DFT results

We ran HISS on Ba$_2$As (Fm$\bar{3}$m, no. 225) and found that its density of states within about 0.4 eV of the Fermi level is 0.535 states/eV per atom.
We ran DFT (PBEsol) on BaSn2 (P63/mmc) and found that its density of states within about 0.4 eV of the Fermi level is 0.340 states/eV per atom, its Drude plasma energy (in the basal plane) is 2.356 eV, its resistivity times mean free path, ρλ (mean over directions) is 51.88 10⁻¹⁶ Ω m², its resistivity times mean free path, ρλ (in the basal plane) is 47.54 10⁻¹⁶ Ω m² and its resistivity times mean free path, ρλ (along c) is 63.46 10⁻¹⁶ Ω m².
We ran BEEF-vdW on Y$_3$Zn$_2$Ga (P$\bar{3}$m1, no. 164) and found that its density of states within about 0.4 eV of the Fermi level is 0.795 states/eV per atom.
When a neutral Ge-on-B antisite defect in Cr$_5$B$_2$Ge (I4/mcm, no. 140) (periodic cell with 32 atoms) is calculated with r2SCAN meta-GGA, the density of states within about 0.4 eV of the Fermi level is 0.913 states/eV per atom.
When the neutral N interstitial in W$_8$Mo (I4/mmm, no. 139) (periodic cell with 27 atoms) is calculated with DFT (PBEsol), the density of states within about 0.4 eV of the Fermi level is 0.572 states/eV per atom.
When Hf4S5Te3 (Pm) (+1.6% uniaxial strain along [100]) is calculated with SCAN, the density of states within about 0.4 eV of the Fermi level is 0.133 states/eV per atom.
When a neutral Se-on-S antisite defect (next to 1 Mo and 2 Ta) in TaMoS$_2$Se$_2$ (Pmc2$_1$, no. 26) (periodic cell with 24 atoms) is calculated with optB88-vdW, the density of states within about 0.4 eV of the Fermi level is 0.487 states/eV per atom.
We ran DFT (PBEsol) on NiAl$_4$ (I4/mmm, no. 139) (remark: doubtful) and found that its density of states within about 0.4 eV of the Fermi level is 0.389 states/eV per atom.
We ran DFT (PBEsol) on HfZr3Ti3Al (P3m1) and found that its density of states within about 0.4 eV of the Fermi level is 1.063 states/eV per atom.
When a neutral vacancy on the In sublattice (14-fold site) in SrMg$_4$In$_8$ (C2/m, no. 12) (periodic cell with 26 atoms) is calculated with r2SCAN meta-GGA, the density of states within about 0.4 eV of the Fermi level is 0.392 states/eV per atom.
We ran r2SCAN meta-GGA on a neutral vacancy on the Mg sublattice (next to 1 Cu, 2 Ir, 5 La and 4 Mg) in Mg$_4$La$_2$IrCu (Amm2, no. 38) (periodic cell with 24 atoms) and found that its density of states within about 0.4 eV of the Fermi level is 0.616 states/eV per atom.
When W2Pt2S3Se5 (Pm) is calculated with rev-vdW-DF2, the density of states within about 0.4 eV of the Fermi level is 0.234 states/eV per atom.
We ran r2SCAN meta-GGA on Ti$_4$SeTe$_7$ (Pm, no. 6) (at the lattice parameters of Mo$_4$SeTe$_7$) and found that its density of states within about 0.4 eV of the Fermi level is 0.560 states/eV per atom.
We ran r2SCAN+D3(BJ) on AlGe$_{13}$C$_2$ (P1, no. 1) (two widely spaced dopants) and found that its density of states within about 0.4 eV of the Fermi level is 0.139 states/eV per atom.
We ran HSE06 hybrid DFT on Ti$_4$CoCu$_8$Al$_3$ (P4/mmm, no. 123) (at a pressure of 16 GPa) (remark: doubtful: the cell isn't fully relaxed) and found that its density of states within about 0.4 eV of the Fermi level is 0.380 states/eV per atom, its spin polarisation near the Fermi level is 6.44 % and its largest spin moment on one atom is 2.214 μB.
When HfRhP (P31m, no. 157) is calculated with DFT-LDA, the density of states within about 0.4 eV of the Fermi level is 0.480 states/eV per atom.
We ran DFT-LDA on Ti2TaMoS8 (Pmm2) and found that its density of states within about 0.4 eV of the Fermi level is 0.487 states/eV per atom.
We ran optB88-vdW on a Ni atom occupying a Cu lattice site in AgCu$_4$Bi (F$\bar{4}$3m, no. 216) (1/16 substitution) and found that its density of states within about 0.4 eV of the Fermi level is 0.339 states/eV per atom.
We ran DFT (PBEsol) on a Co atom occupying a Cu lattice site in WPt$_9$Cu$_2$ (P4/mmm, no. 123) (1/8 substitution) (remark: doubtful: two programs disagree under PBEsol) and found that its density of states within about 0.4 eV of the Fermi level is 0.928 states/eV per atom, its net spin moment of the cell is 3.791 μB and its largest spin moment on one atom is 2.157 μB.
We ran r2SCAN meta-GGA on Pt8PdCu2 (C2/m) and found that its density of states within about 0.4 eV of the Fermi level is 1.103 states/eV per atom.
We ran r2SCAN meta-GGA on a neutral Al vacancy (4-fold site) in SrMgAl3 (I-4m2) (45-atom cell) and found that its density of states within about 0.4 eV of the Fermi level is 0.323 states/eV per atom.
When YRuSi (P4/nmm) is calculated with r2SCAN+SOC, the density of states within about 0.4 eV of the Fermi level is 0.590 states/eV per atom.
When InB$_2$As$_3$ (P6$_3$/m, no. 176) is calculated with DFT-LDA, the density of states within about 0.4 eV of the Fermi level is 0.158 states/eV per atom.
We ran r2SCAN meta-GGA on Ru6Al5P (Immm) and found that its density of states within about 0.4 eV of the Fermi level is 0.561 states/eV per atom.
We ran rMS-RPBEl on Zr$_3$MoRu$_2$Si$_3$ (Cm, no. 8) and found that its density of states within about 0.4 eV of the Fermi level is 0.360 states/eV per atom.
When Fe$_2$InSi (P4/mmm, no. 123) (ferromagnetic) is calculated with DFT (PBEsol), the density of states within about 0.4 eV of the Fermi level is 0.976 states/eV per atom, the spin polarisation near the Fermi level is -39.60 % and the largest spin moment on one atom is 0.744 μB.
We ran r2SCAN-L on Ga$_3$Al$_3$N$_5$P (Pmm2, no. 25) (remark: doubtful: the average over energy may be far from the value at the Fermi level itself, and can even change the other way) and found that its density of states within about 0.4 eV of the Fermi level is 0.034 states/eV per atom.
We ran HSE06 hybrid DFT on Mg9In2Sn (P4/mmm) and found that its density of states within about 0.4 eV of the Fermi level is 0.351 states/eV per atom.
We ran r2SCAN meta-GGA on a neutral La vacancy (site 2 of 2) in La8Si5As (I-4) (28-atom cell) (remark: doubtful: the average over energy may be far from the value at the Fermi level itself, and can even change the other way) and found that its density of states within about 0.4 eV of the Fermi level is 0.532 states/eV per atom.
We ran DFT (PBEsol) on a neutral P vacancy (6-fold site) in ZrFe6P4 (P-6m2) (33-atom cell) and found that its density of states within about 0.4 eV of the Fermi level is 0.898 states/eV per atom, its spin polarisation near the Fermi level is -7.20 %, its net spin moment of the cell is 2.787 μB and its largest spin moment on one atom is 1.101 μB.
We ran HSE06 hybrid DFT on the neutral H interstitial in PtZn$_3$ (Pm$\bar{3}$m, no. 221) (periodic cell with 32 atoms) and found that its density of states within about 0.4 eV of the Fermi level is 0.213 states/eV per atom.
When Mg2CdPd3Zn2 (Immm) is calculated with r2SCAN meta-GGA, the density of states within about 0.4 eV of the Fermi level is 0.244 states/eV per atom, the highest zone-centre vibration of the computed cell is 266.5 cm⁻¹ and the energy of mixing from Mg3Pd3Zn2 and Cd3Pd3Zn2 in the Immm structure is -17.51 meV/atom.